{"formula": "Ca3NbSn2O9", "sg": "P-3m1", "xc": "HSE", "unit cell volume (15 atoms) [Å³]": 194.1}
{"formula": "La2Ni3PtSi2Ge2", "sg": "I212121", "xc": "GGA-PBEsol", "unit cell volume (Z = 4) [Å³]": 666.0}
{"formula": "Li2Ta4O11", "sg": "R-3c", "xc": "r2SCAN+rVV10", "unit cell volume (hexagonal axes) [Å³]": 1216, "number of formula units Z": 6}
{"formula": "Ga2BAs2Sb", "sg": "Imm2", "xc": "HSE", "unit cell volume (Z = 2) [Å³]": 253.3}
{"formula": "scandium aluminate (ScAlO3)", "sg": "R3c", "xc": "r²SCAN", "unit cell volume (hexagonal axes, Z = 6) [Å³]": 293.2, "volume per atom [Å³]": 9.772}
{"formula": "ZrTiNi6", "sg": "Cmmm", "xc": "HSE", "unit cell volume [Å³]": 194.0, "number of formula units Z": 2}
{"formula": "In2SbAs", "sg": "P-4m2", "xc": "RPBE", "unit cell volume (4 atoms) [Å³]": 138.6}
{"formula": "Pb2GaNbO6", "sg": "I4/m", "xc": "GGA-PBEsol", "unit cell volume [Å³]": 248.1, "number of atoms in the cell": 20}
{"formula": "GdLa2O3", "sg": "P-3m1", "xc": "r²SCAN", "unit cell volume (6 atoms) [Å³]": 97.32, "volume per atom [Å³]": 16.22}
{"formula": "rocksalt silver(I,III) oxide", "xc": "r2SCAN+rVV10", "unit cell volume (8 atoms) [Å³]": 96.88}
{"formula": "TaWTe2S2", "sg": "R-3m", "xc": "optB86b-vdW", "unit cell volume (hexagonal axes, 36 atoms) [Å³]": 793.4}
{"formula": "GaBAsBi", "sg": "R3m", "xc": "DFT-LDA", "unit cell volume (hexagonal axes) [Å³]": 244.2, "number of formula units Z": 3, "volume per atom [Å³]": 20.35}